1. hafnium(IV) oxide [Pa-3]: r2SCAN unit cell volume 135.5 Å³, number of atoms in the cell 12
2. Y4PSe3 [Pm-3m]: PBE unit cell volume (8 atoms) 189.0 Å³
3. La4PCl5 [C2/m]: r²SCAN+rVV10 unit cell volume 592.0 Å³, number of formula units Z 2
4. cerium tritelluride [Cmcm]: PBE unit cell volume 531.0 Å³, number of atoms in the cell 16
5. AuYSi [P-6m2]: r²SCAN+SOC unit cell volume 62.06 Å³, number of atoms in the cell 3
6. Li2ZnSi [F-43m]: r2SCAN unit cell volume (Z = 4) 216.8 Å³
7. GaInAs2 [P3m1]: PBE unit cell volume (8 atoms) 213.5 Å³, volume per atom 26.69 Å³
8. GaAl2B2P5 [Cm]: PET-OMAD-S (machine-learned potential) unit cell volume (Z = 2) 326.7 Å³
9. SnPb2S3 [Amm2]: r2SCAN unit cell volume (Z = 4) 621.3 Å³, volume per atom 25.89 Å³
10. CsRbZn2P2 [P-3m1]: PET-OMat-S (machine-learned potential) unit cell volume 168.6 Å³, number of formula units Z 1
11. half-Heusler SnAuMg: r2SCAN unit cell volume (12 atoms) 267.6 Å³, volume per atom 22.30 Å³
12. InCuAg2 [Pmmm]: LDA unit cell volume (Z = 1) 63.89 Å³
13. CuCoErB2 [I-4m2]: PBEsol unit cell volume 109.8 Å³, number of atoms in the cell 10, volume per atom 10.98 Å³
14. AlB2P3 [I-4m2]: r2SCAN unit cell volume 171.8 Å³, number of formula units Z 2, volume per atom 14.32 Å³
15. ScFe6B6 [Cmmm]: r2SCAN unit cell volume 241.3 Å³, number of atoms in the cell 26
16. Cu3Au-type Pt3V: PBEsol unit cell volume (Z = 1) 57.94 Å³
17. SnTi2PbO6 [P4/mmm]: PBE unit cell volume 124.0 Å³, number of formula units Z 1
18. TiVP4O14 [P1]: r2SCAN unit cell volume (Z = 1) 256.5 Å³
19. Pb2BiNbO6 [Amm2]: PBEsol unit cell volume 336.5 Å³, number of atoms in the cell 20, volume per atom 16.82 Å³
20. Co8GeSi7 [R3]: MACE-MPA-0 (machine-learned potential) unit cell volume (hexagonal axes, 48 atoms) 524.6 Å³
21. HoCo3B2 [P6/mmm]: r2SCAN unit cell volume 63.78 Å³, number of formula units Z 1
22. TaNi2 [Fddd]: PBE unit cell volume (24 atoms) 318.7 Å³
23. HfZr2TiN4 [Pmmm]: SevenNet-l3i5 (machine-learned potential) unit cell volume 92.57 Å³, number of atoms in the cell 8
24. MgLi2SiTe3Se [Pc]: r2SCAN unit cell volume 463.7 Å³, number of atoms in the cell 16